We ran r2SCAN on rhombohedral LaPd4Al3 [#166] and found that its volume of the unit cell (hexagonal axes, 24 atoms) is 424.5 Å³.
We ran r2SCAN on beta-molybdenum digermanide [#139] and found that its cell volume (Z = 2) is 90.30 Å³.
We ran r2SCAN on trigonal BaMg2O3 [#164] and found that its cell volume V (6 atoms) is 75.96 Å³.
When Na3OBr [Pm-3m] is calculated with r2SCAN+rVV10, the volume of the conventional unit cell is 91.80 Å³ and the number of formula units Z is 1.